Simulation summary

## NaInSb4 in No. 62
DFT-r2SCAN results
volume of the conventional unit cell (24 atoms): 801.8 Å³
volume per atom: 33.41 Å³

## cubic perovskite LaAlO3
DFT-PBEsol results
volume of the conventional unit cell (5 atoms): 53.63 Å³

## CoNiSi2 in P21
DFT-PBEsol results
volume of the conventional unit cell: 86.29 Å³
number of formula units Z: 2

## MoGa2 in No. 70
PBE0 results
volume of the conventional unit cell (Z = 8): 361.7 Å³

## Sr2PAt in R-3m
DFT-PBEsol results
volume of the conventional unit cell (hexagonal axes): 415.0 Å³
number of atoms in the cell: 12

## Ti2Ru4AgAl3 in No. 99
PET-OMat-S (machine-learned potential) results
volume of the conventional unit cell: 146.1 Å³
number of atoms in the cell: 10

## Sr4Sn2TeSe5 in No. 12
DFT-r2SCAN results
volume of the conventional unit cell: 748.4 Å³
number of formula units Z: 2
volume per atom: 31.18 Å³

## MnBrCl in No. 59
r2SCAN+rVV10 results
volume of the conventional unit cell (Z = 2): 165.4 Å³

## olivine-type Ca2SiS4
r2SCAN+rVV10 results
volume of the conventional unit cell (28 atoms): 681.8 Å³
volume per atom: 24.35 Å³

## Sr2Cd2In6O12Te in Fmm2
DFT-r2SCAN results
volume of the conventional unit cell: 1987 Å³
number of formula units Z: 4

## AcPt2Si in No. 63
DFT-r2SCAN results
volume of the conventional unit cell (Z = 4): 337.6 Å³

## InHgBi2As2 in No. 6
DFT-PBEsol results
volume of the conventional unit cell (6 atoms): 157.5 Å³